According to Boltzmann equation in r2SCAN, Zn2SiTe4 in #121 has a Wigner coherence term as a fraction of the total lattice thermal conductivity at room temperature (r2SCAN, Boltzmann transport) of 1.09 %, a ratio of κL in the most conductive direction to that in the least conductive at room temperature (Boltzmann transport, r²SCAN) of 1.48, a smallest principal value of the lattice thermal conductivity tensor at room temperature from the Boltzmann transport equation with r²SCAN of 4.67 W/(m·K), an average phonon linewidth-to-frequency ratio at room temperature from the Boltzmann transport equation with r2SCAN of 0.97 % and a r2SCAN direction-averaged lattice thermal conductivity κL at room temperature of 5.42 W/(m·K).

At the r²SCAN level, Heusler Au2MnIn shows a d(log moment)/d(log volume) of 0.32 and a bulk modulus (K) of 111 GPa.

At the r²SCAN level, CoMnN2 in #122 shows a real part of the relative permittivity at 633 nm of 1.1 and an imaginary dielectric function ε2(633 nm) of 20.

At the r2SCAN+rVV10 with HSE06 band edges level, interstitial Se in MgCd3Se4 in P-43m (in the growth that favours it most) shows a defect formation energy of the -2 charge state for EF at the valence band edge of 6.55 eV.

At the r2SCAN+rVV10 level, C8H8O14P2Sn4 in P21/c shows a B0 of 21 GPa.

At the r2SCAN with HSE06 band edges level, Va(Ca) in Ca6GaN5 in #193 (Δμ at the growth limit of lowest defect ΔHf) (remark: further charges may be stable) shows a defect formation energy of the +4 charge state for EF at the valence band edge of 0.57 eV, a defect formation energy of the +3 charge state for EF at the valence band edge of 0.68 eV, a defect formation energy of the +2 charge state for EF at the valence band edge of 1.28 eV, a defect formation energy of the +1 charge state for EF at the valence band edge of 2.77 eV and a defect formation energy of the -1 charge state for EF at the valence band edge of 4.86 eV.

According to r2SCAN + spin-orbit coupling, Zr6FeP2 in P-62m has a Fe orbital moment for magnetization along [210] of 0.037 μB.

According to r2SCAN shifted to the HSE06 gap, NaGa(CO3)2 in R-3 has a direct absorption onset at α = 1 μm⁻¹ of 6.77 eV, a calculated onset energy in excess of the band gap Eg of 0.85 eV, a direct absorption onset at α = 10 μm⁻¹ of 6.95 eV, a direct contribution to the absorption coefficient at 589 nm of 0.00 per μm and a theoretical maximum power conversion efficiency of a 0.5 μm thick solar cell from direct absorption of 0.0 %.

At the r2SCAN+U level, LiNi5CoO8 in #71 shows a V/N of 9.3 Å³ per atom.

At the r2SCAN+rVV10 with HSE06 band edges level, β-gallia-structured Ga2O3(010) with a Rh(001) overlayer shows a Schottky barrier to the conduction band of 1.25 eV.

At the r2SCAN with HSE06's shift level, glassy ZnO-Al2O3-Ga2O3 (molar ratio 66.7:22.7:10.7) (remark: a learned potential made the glass) shows a n (λ = 633 nm) of 1.847.

At the LDA (VWN) level, SrZn2Al2 in #69 shows a DOS near EF (about ±0.4 eV) of 0.395 states/eV per atom.

At the HSE06 + spin-orbit coupling level, electron carriers in In2AlN3 in #36 shows a maximum S²σ/τ at room temperature of 1.7 ×10¹⁰ W/(m K² s), a maximum S²σ/τ at 600 K of 4.7 ×10¹⁰ W/(m K² s) and a maximum S²σ/τ at 900 K of 8.5 ×10¹⁰ W/(m K² s).

According to GGA-PBEsol, Sn2Hg6Se6TeS in #44 has a calculated electronic band gap of 0.00 eV.

According to r²SCAN, Sr2CoN2 in #139 (evaluated at temperature T = 600 K) has an ω at 50% κph accumulation of 84 cm^-1 and an ω at 90% κph accumulation of 152 cm^-1.

According to r2SCAN + spin-orbit coupling, CuIn3P2S2 in #115 (remark: The undoped crystal's own electrons and holes change the coefficient by 10 μV/K or more up to 10¹⁸ per cm³ at 300 K, up to 10¹⁹ at 600 K and up to 10²⁰ at 900 K, and the second set's often at heavier doping and lower temperature too. Those values, of which some even have their sign reversed, hang on the gap, and on giving electrons and holes the same relaxation time. r2SCAN usually makes a gap too narrow. HSE06 gives these bands a gap of 1.02 eV) has an undoped electrical conductivity over relaxation time at room temperature of 0.0097 ×10¹⁸ per Ω m s, an undoped electrical conductivity over relaxation time at 600 K of 0.37 ×10¹⁸ per Ω m s and an undoped electrical conductivity over relaxation time at 900 K of 1.4 ×10¹⁸ per Ω m s.

At the r²SCAN level, Sc4Zr2Sn3C3 in #15 shows a N(EF) including spin-orbit coupling of 0.30 per eV per atom.

According to PET-OMat-S (machine-learned potential), MgTl2SiTe4 in I-42m has a frequency of the lowest Γ-point optical mode (negative values denote imaginary frequencies) of 16.26 cm^-1.

At the HSE level, B19 TiPt ([100], [010] shear strain component = +1.12%) shows a frequency of the lowest Γ-point optical mode (negative values denote imaginary frequencies) of 74.90 cm^-1.

According to r²SCAN, NaSrNb2O6F in I-4m2 has an energy above hull (E_hull) of 16 meV atom⁻¹, a cohesive energy of the solid of 6.15 eV per atom and a mass density of 4.23 g/cc.

According to GGA-PBEsol, YZr2NbO8 in #82 has an E_form of -3.34 eV per atom.

At the r²SCAN level, the (130) facet of Ba2InGaO5 in #74 (top layer half a plane of Ga, then O, from the bulk band edges) shows a surface electron affinity χ of 2.40 eV.

According to r2SCAN+rVV10, AgScP2S6 in P-31c has a root-mean-square displacement of sulfur along the c axis at 298 K of 0.128 Å and an rms displacement of S perpendicular to c at 298 K of 0.111 Å.

At the r²SCAN level, zircon-type ScAsO4 in I41/amd shows a ratio of bulk modulus to shear modulus of 2.11, a longitudinal sound velocity of 7.75 km/s, a transverse acoustic velocity of 4.17 km/s, an average sound speed v_avg of 4.66 km/s, a Debye temperature θD of 614 K and a κL,min of 1.8 W/(m·K).